Computed values

La₂Mn₄Al₃GaC₂ (No. 107) by r²SCAN (remark: another spin order may be lower) => magnetic moment 10.38 μB per formula unit
Li₂MgSi (No. 194) by r²SCAN => magnetic moment 0.00 μB per formula unit